Computed values

Task: estimate the r2SCAN meta-GGA result for HfZr4N (C2/c, no. 15).
Answer: second-order elastic constant C46 -6.3 GPa

Q: What does r2SCAN meta-GGA give for LaGa3Ge (Cmcm, no. 63)?
A: The La-5d N(E_F) per eV per La atom is 0.49, the La-4f N(E_F) per eV per La atom is 0.13, the Ga-4s N(E_F) per eV per Ga atom is 0.058, the Ga-4p N(E_F) per eV per Ga atom is 0.21, the Ge-4s N(E_F) per eV per Ge atom is 0.079 and the Ge-4p N(E_F) per eV per Ge atom is 0.18.